Compound, Symmetry, Case, Method, Remark, Result
MnFeSi2, P4/mmm, "neutral Mn_Fe defect, 32-atom host supercell", r2SCAN+rVV10, "doubtful: the cells may be in different spin or electronic states, so their differences needn't come from the stated change", "near-Fermi-level density of states (DOS, window half-width ≈ 0.4 eV) 0.496 states/eV per atom"
CsNbO3, R3m, -, SevenNet-l3i5 (machine-learned potential), doubtful: the cell is unstable against strain in DFT, elastic constant C11 120.9 GPa; elastic constant C12 33.76 GPa; elastic constant C13 9.80 GPa; elastic constant C33 145.6 GPa; elastic constant C44 8.84 GPa
non-crystalline B5C90N5 (ρ = 3.092 g/cm³), -, -, r2SCAN+rVV10, a learned potential made the glass; this method failed its lab check; its conductivities tend to be low, Allen-Feldman thermal conductivity at 600 K 3.47 W/(m K)
BaYCu2O5, P4/mmm, -, r²SCAN, -, DOS at the Fermi level 0.041 per eV per atom
CuInO, P4/nmm, -, r²SCAN, -, density 8.19 g/cc; signed distance to the hull of all other phases (positive above) 260 meV atom⁻¹; atomisation energy per atom 3.83 eV/atom
Ba2Pd6BiTe, C2/m, -, r2SCAN+rVV10, -, ratio of absorption cross-section to particle volume for a small sphere suspended in water at wavelengths of 400 to 700 nm 20 μm²/μm³; ratio of absorption cross-section to particle volume for a small sphere suspended in water at wavelengths of 700 to 1350 nm 6.1 μm²/μm³
baddeleyite-type HfO2, -, W_Hf defect, HSE06, -, (+1/+2) CTL above the VBM 2.79 eV; (+1/+2) CTL below the CBM 2.90 eV; (0/+1) CTL above the VBM 3.46 eV; donor ionization energy (0/+1) 2.22 eV; acceptor ionization energy (-1/0) 4.91 eV; (-1/0) CTL below the CBM 0.78 eV
CuInHfS4, Imma, "Al on Hf's site, in the growth that favours it most", r2SCAN with HSE06 band edges, -, E_form at the VBM (q = 0) 1.10 eV; E_form at the VBM (q = -1) 1.12 eV
Sn7Si9, Cm, "neutral Sn_Si defect (site 2 of 9), in the silicon-rich limit, using a cell of 48 atoms", PET-OMat-S (machine-learned potential), -, E_form -0.3 eV
InSbO4, P2_1/c, "V_In defect, under the most favorable growth conditions for the defect", r2SCAN with HSE06 band edges, -, E_form at the VBM (q = +3) 4.93 eV; E_form at the VBM (q = +2) 4.73 eV; E_form at the VBM (q = +1) 5.37 eV; E_form at the VBM (q = 0) 6.64 eV; E_form at the VBM (q = -1) 8.07 eV; E_form at the VBM (q = -2) 9.68 eV
Na2MgMnCl6, R3, -, r2SCAN+U, -, average volume per atom 23 Å3/atom
Rb3Ge2Br5Cl2, I4/mmm, -, r2SCAN+rVV10 shifted to the HSE06 gap, -, calculated energy difference ΔE (absorption onset minus band gap) 0.00 eV; direct absorption onset at α = 10 μm⁻¹ 2.04 eV; α_direct at λ = 589 nm 13 per μm; maximum theoretical PV efficiency for a 0.5-micrometer-thick absorber (direct absorption only) 33.5 %